Simulation summary

We ran r2SCAN+U on K2CuP2O7 in No. 62 and found that its n(K 3p) per atom summed over filled states is 6.0, its DOS-weighted average of E − E_VBM over occupied K 3p states is -11.01 eV, its n(Cu 3d) per atom summed over filled states is 9.2, its DOS-weighted average of E − E_VBM over occupied Cu 3d states is -3.18 eV, its n(P 3p) per atom summed over filled states is 1.1 and its DOS-weighted average of E − E_VBM over occupied P 3p states is -5.09 eV.